First-principles data

Compound	Symmetry	Case	Functional	Remark	(-1/0) CTL above the VBM [eV]	(-1/0) CTL below the CBM [eV]
CsCa(N3)3·H2O	P-1	Cs vacancy	r2SCAN with HSE06 band edges	further charges may be stable	1.55	3.85